| compound | space group | theory | result |
|---|---|---|---|
| F6Na2Pt | No. 164 | GGA-PBEsol | cell volume 112.4 Å³; number of formula units Z 1 |
| Ni4Sb3Te5 | R3 | r2SCAN+rVV10 | volume of the unit cell (hexagonal axes, 36 atoms) 757.1 Å³ |